[DFT-r2SCAN] PrCr2Al20 (#227): formation energy relative to the convex hull = 13 meV atom⁻¹, N(E_F) = 0.42 per eV per atom, γ_band = 23.0 mJ/(mol K²), density ρ = 3.48 g/cm^3, non-4f contribution to the total magnetic moment = 3.25 μB per formula unit
[PBEsol+DMFT] VNi (#221): Sommerfeld coefficient γ = 18.452 mJ/(mol K²)